## 3C-SiC [F-43m], +4.5% biaxial strain in the (001) plane, other dimensions held
HSE06@PBE results
calculated VBM–CBM gap: 1.87 eV
experimental value: unstrained SiC (β (cubic, 3C), F-43m): band gap 2.3 eV

## SrSnGeSe₄ [Ama2, no. 40]
G0W0 with spin-orbit coupling results
calculated VBM–CBM gap: 2.14 eV

## HfTaNbC₃ [I4mm, no. 107]
MS2 results
calculated VBM–CBM gap: 0.00 eV

## CuAu-ordered Ga2AsP [P-4m2]
HSE06@PBE results
calculated VBM–CBM gap: 1.84 eV
experimental value: GaP0.5As0.5 (alloy, F-43m): band gap 2.05 eV

## lithium aluminum disulfide [I4̄2d, no. 122]
HSE06 results
calculated VBM–CBM gap: 4.59 eV

## InNbF6 [R-3]
G0W0 with spin-orbit coupling results
calculated VBM–CBM gap: 5.63 eV

## tetragonal lead tin tetrafluoride
HSE06 results
calculated VBM–CBM gap: 4.30 eV
experimental value: PbSnF4 (fluorite, Fm-3m): band gap 3.5 eV (quenched to room temperature)

## wurtzite AlN [P63mc], +2.4% uniaxial strain along [1-100]
PBEsol0 results
calculated VBM–CBM gap: 6.02 eV
experimental value: unstrained AlN (hexagonal, P63mc): band gap 6.3 eV

## V3BiSb [R-3m]
rev-vdW-DF2 results
calculated VBM–CBM gap: 0.00 eV

## Bi₂Be₂O₅ [C2/c, no. 15]
DD-RSH-CAM with spin-orbit coupling results
calculated VBM–CBM gap: 3.71 eV

## ordered Cd₀.₅Zn₀.₅S [P4̄m2, no. 115], constrained to the CdZnSe₂ lattice
PBEsol results
calculated VBM–CBM gap: 0.96 eV

## cubic trilithium bismuthide
PW91+SOC results
calculated VBM–CBM gap: 0.00 eV
experimental value: band gap 0.7 eV (thermal gap)